Compound  Space group  expt.  Method  Result
Ba2GdGaS5  P-1, no. 2  -  r2SCAN+rVV10 shifted to the HSE06 gap  static refractive index n(0) 2.26; ion-clamped dielectric constant 5.12; index of refraction at 589 nm 2.36; Δn(λ → ∞) 0.051; double refraction for 589 nm light 0.059; reciprocal dispersive power 18
Li2MnRhO6  C2  -  r2SCAN shifted to the HSE06 gap  static refractive index n(0) 2.97; ion-clamped dielectric constant 8.81; index of refraction at 589 nm 2.95; Δn(λ → ∞) 0.621; double refraction for 589 nm light 1.077; absorption threshold for vertical transitions at α = 1 μm⁻¹ 1.59 eV
Li2Ba3Cd2As4  P-3m1, no. 164  -  r2SCAN+rVV10 shifted to the HSE06 gap  static refractive index n(0) 3.05; ion-clamped dielectric constant 9.28; index of refraction at 589 nm 3.76; Δn(λ → ∞) 0.033; double refraction for 589 nm light 0.088; absorption threshold for vertical transitions at α = 1 μm⁻¹ 1.36 eV
SrTiF6·2H2O  P21/c, no. 14  -  r2SCAN shifted to the HSE06 gap  static refractive index n(0) 1.50; ion-clamped dielectric constant 2.26; index of refraction at 589 nm 1.52; Δn(λ → ∞) 0.014; double refraction for 589 nm light 0.015; reciprocal dispersive power 58
Ba2CoF6  Cmce, no. 64  -  r2SCAN+U shifted to the HSE06 gap  static refractive index n(0) 1.53; ion-clamped dielectric constant 2.33; index of refraction at 589 nm 1.54; Δn(λ → ∞) 0.019; double refraction for 589 nm light 0.020; reciprocal dispersive power 82
TlMnInBr4  P21/m, no. 11  -  r2SCAN+U+rVV10 shifted to the HSE06 gap  static refractive index n(0) 2.10; ion-clamped dielectric constant 4.40; index of refraction at 589 nm 2.20; Δn(λ → ∞) 0.108; double refraction for 589 nm light 0.127; reciprocal dispersive power 15
AgBi(CO3)2  C2/c, no. 15  -  r2SCAN shifted to the HSE06 gap  static refractive index n(0) 1.87; ion-clamped dielectric constant 3.50; index of refraction at 589 nm 1.91; Δn(λ → ∞) 0.158; double refraction for 589 nm light 0.172; reciprocal dispersive power 35
CO2  P42/mnm, no. 136  CO2 (solid, Pa-3): refractive index 1.41 (at 589 nm)  r2SCAN+rVV10 shifted to the HSE06 gap  static refractive index n(0) 1.51; ion-clamped dielectric constant 2.29; index of refraction at 589 nm 1.52; Δn(λ → ∞) 0.251; double refraction for 589 nm light 0.260; reciprocal dispersive power 68
Ba2ScPaS6  P21/c, no. 14  -  r2SCAN+rVV10 shifted to the HSE06 gap  static refractive index n(0) 2.47; ion-clamped dielectric constant 6.10; index of refraction at 589 nm 2.66; Δn(λ → ∞) 0.008; double refraction for 589 nm light 0.011; reciprocal dispersive power 8.8
C14H13NO3S  P-1, no. 2  -  r2SCAN+rVV10 shifted to the HSE06 gap  static refractive index n(0) 1.79; ion-clamped dielectric constant 3.21; index of refraction at 589 nm 1.84; Δn(λ → ∞) 0.219; double refraction for 589 nm light 0.250; reciprocal dispersive power 19
C13H10Br2N2O  P21212  -  r2SCAN+rVV10 shifted to the HSE06 gap  static refractive index n(0) 1.82; ion-clamped dielectric constant 3.33; index of refraction at 589 nm 1.88; Δn(λ → ∞) 0.273; double refraction for 589 nm light 0.307; reciprocal dispersive power 22
Cs3RbNp2Te6  C2/m  -  r2SCAN+rVV10 shifted to the HSE06 gap  static refractive index n(0) 2.51; ion-clamped dielectric constant 6.29; index of refraction at 589 nm 2.62; Δn(λ → ∞) 0.321; double refraction for 589 nm light 0.372; absorption threshold for vertical transitions at α = 1 μm⁻¹ 1.21 eV
K2RaBr6  P-1, no. 2  -  r2SCAN+rVV10 shifted to the HSE06 gap  static refractive index n(0) 2.01; ion-clamped dielectric constant 4.02; index of refraction at 589 nm 2.21; Δn(λ → ∞) 0.785; double refraction for 589 nm light 1.189; absorption threshold for vertical transitions at α = 1 μm⁻¹ 3.05 eV
KCd2Zn2As2P  R-3m, no. 166  -  r2SCAN shifted to the HSE06 gap  static refractive index n(0) 3.21; ion-clamped dielectric constant 10.3; index of refraction at 589 nm 3.86; Δn(λ → ∞) 0.331; double refraction for 589 nm light 0.341; absorption threshold for vertical transitions at α = 1 μm⁻¹ 0.96 eV
FeAlO3  Pnma, no. 62  -  r2SCAN+U shifted to the HSE06 gap  static refractive index n(0) 2.12; ion-clamped dielectric constant 4.49; index of refraction at 589 nm 2.20; Δn(λ → ∞) 0.084; double refraction for 589 nm light 0.098; reciprocal dispersive power 17
Mn2AtBr3  P-3m1, no. 164  -  r2SCAN+U+rVV10 shifted to the HSE06 gap  static refractive index n(0) 2.06; ion-clamped dielectric constant 4.23; index of refraction at 589 nm 2.12; Δn(λ → ∞) 0.033; double refraction for 589 nm light 0.038; reciprocal dispersive power 22
Ba2InGaSe5  Cmc21, no. 36  -  r2SCAN+rVV10 shifted to the HSE06 gap  static refractive index n(0) 2.53; ion-clamped dielectric constant 6.42; index of refraction at 589 nm 2.83; Δn(λ → ∞) 0.112; double refraction for 589 nm light 0.146; absorption threshold for vertical transitions at α = 1 μm⁻¹ 2.18 eV
K3CuMg2F9  C2/m, no. 12  -  r2SCAN shifted to the HSE06 gap  static refractive index n(0) 1.41; ion-clamped dielectric constant 1.99; index of refraction at 589 nm 1.42; Δn(λ → ∞) 0.014; double refraction for 589 nm light 0.015; reciprocal dispersive power 120
PbBiFeTiO6  Imm2  -  r2SCAN+U shifted to the HSE06 gap  static refractive index n(0) 2.34; ion-clamped dielectric constant 5.49; index of refraction at 589 nm 2.44; Δn(λ → ∞) 0.024; double refraction for 589 nm light 0.028; reciprocal dispersive power 18
NaLi5Cl6  C2/m, no. 12  -  r2SCAN shifted to the HSE06 gap  static refractive index n(0) 1.68; ion-clamped dielectric constant 2.84; index of refraction at 589 nm 1.70; Δn(λ → ∞) 0.000; double refraction for 589 nm light 0.000; reciprocal dispersive power 51
CuC2N8·H2O  C2/c, no. 15  -  r2SCAN shifted to the HSE06 gap  static refractive index n(0) 1.74; ion-clamped dielectric constant 3.03; index of refraction at 589 nm 1.77; Δn(λ → ∞) 0.231; double refraction for 589 nm light 0.243; reciprocal dispersive power 41
HgTcO4Cl  C2/m, no. 12  -  r2SCAN+rVV10 shifted to the HSE06 gap  static refractive index n(0) 2.05; ion-clamped dielectric constant 4.21; index of refraction at 589 nm 2.13; Δn(λ → ∞) 0.143; double refraction for 589 nm light 0.159; reciprocal dispersive power 18
Na4FeO3  Cc, no. 9  -  r2SCAN+U shifted to the HSE06 gap  static refractive index n(0) 1.75; ion-clamped dielectric constant 3.06; index of refraction at 589 nm 1.84; Δn(λ → ∞) 0.072; double refraction for 589 nm light 0.084; absorption threshold for vertical transitions at α = 1 μm⁻¹ 2.63 eV
In2SiSeS2  P-1, no. 2  -  r2SCAN+rVV10 shifted to the HSE06 gap  static refractive index n(0) 2.94; ion-clamped dielectric constant 8.66; index of refraction at 589 nm 3.72; Δn(λ → ∞) 0.299; double refraction for 589 nm light 0.883; absorption threshold for vertical transitions at α = 1 μm⁻¹ 2.03 eV
C14H17ClN2O3  P-1  -  r2SCAN+rVV10 shifted to the HSE06 gap  static refractive index n(0) 1.82; ion-clamped dielectric constant 3.32; index of refraction at 589 nm 1.95; Δn(λ → ∞) 0.550; double refraction for 589 nm light 0.796; absorption threshold for vertical transitions at α = 1 μm⁻¹ 2.84 eV
C10H14N8O4S2  P21/c, no. 14  -  r2SCAN+rVV10 shifted to the HSE06 gap  static refractive index n(0) 1.73; ion-clamped dielectric constant 2.99; index of refraction at 589 nm 1.76; Δn(λ → ∞) 0.052; double refraction for 589 nm light 0.054; reciprocal dispersive power 38
VO2  Cc, no. 9  VO2 (P21/c): refractive index 2.76 (at 3400 nm), electronic permittivity 9.7  r2SCAN+U shifted to the HSE06 gap  static refractive index n(0) 2.51; ion-clamped dielectric constant 6.31; index of refraction at 589 nm 3.06; Δn(λ → ∞) 0.350; double refraction for 589 nm light 0.922; absorption threshold for vertical transitions at α = 1 μm⁻¹ 2.12 eV
NaGa2PaCl8  P2/m  -  r2SCAN+rVV10 shifted to the HSE06 gap  static refractive index n(0) 1.93; ion-clamped dielectric constant 3.74; index of refraction at 589 nm 2.31; Δn(λ → ∞) 0.095; double refraction for 589 nm light 0.411; absorption threshold for vertical transitions at α = 1 μm⁻¹ 2.11 eV
CsTmMo2O8  P-3m1, no. 164  -  r2SCAN shifted to the HSE06 gap  static refractive index n(0) 1.77; ion-clamped dielectric constant 3.12; index of refraction at 589 nm 1.80; Δn(λ → ∞) 0.033; double refraction for 589 nm light 0.035; reciprocal dispersive power 32
Bi3GaO6  P21/c, no. 14  -  r2SCAN shifted to the HSE06 gap  static refractive index n(0) 2.51; ion-clamped dielectric constant 6.32; index of refraction at 589 nm 2.66; Δn(λ → ∞) 0.027; double refraction for 589 nm light 0.033; reciprocal dispersive power 13
Ba2FeMoO6  Immm, no. 71  -  r2SCAN+U shifted to the HSE06 gap  static refractive index n(0) 2.47; ion-clamped dielectric constant 6.10; index of refraction at 589 nm 2.08; absorption threshold for vertical transitions at α = 1 μm⁻¹ 1.57 eV; calculated absorption onset relative to the band gap 0.45 eV; absorption threshold for vertical transitions at α = 10 μm⁻¹ 1.63 eV
Zn2Cr5(PO4)6  P-1, no. 2  -  r2SCAN+U shifted to the HSE06 gap  static refractive index n(0) 1.80; ion-clamped dielectric constant 3.23; index of refraction at 589 nm 1.83; Δn(λ → ∞) 0.035; double refraction for 589 nm light 0.036; absorption threshold for vertical transitions at α = 1 μm⁻¹ 2.89 eV